Crystal	Space group	Theory	Result
intermetallic Y2ScIr2	C2/m	r2SCAN meta-GGA	elastic constant (C11) 117 GPa; elastic constant (C12) 95.0 GPa; elastic constant (C13) 86.6 GPa; elastic constant (C22) 142 GPa; elastic constant (C23) 96.4 GPa; elastic constant (C33) 151 GPa
LaCoSi3	I4mm	r2SCAN meta-GGA	mean Bader basin volume (La) 19.6 Å³; mean Bader basin volume (Co) 14.7 Å³; mean Bader basin volume (Si) 16.5 Å³